* BaEr2CuO5 (Pnma): r²SCAN+U principal EFG component V_zz at the Ba site 11.4 ×10²¹ V/m², EFG asymmetry parameter η at the Ba site 0.10, absolute value of the nuclear quadrupole coupling constant of barium 65.2 MHz, highest Ba NQR frequency 32.7 MHz, principal EFG component V_zz at the Cu site -13.5 ×10²¹ V/m², EFG asymmetry parameter η at the Cu site 0.02
* Sc3Co2Cd (P4/mmm): r²SCAN NN Sc–Co separation 2.70 angstrom, NN Sc–Cd separation 3.10 angstrom
* HfTi3Ge2C6 (#156): PET-MAD-S 1.6+D3(BJ) (machine-learned potential) (remark: without LO-TO splitting) maximum zone-center phonon frequency (no LO-TO splitting) 745 1/cm
* La2Ir4GaSb3 (#115): r²SCAN average interband dielectric loss factor ε″ over the 800–2500 nm band 26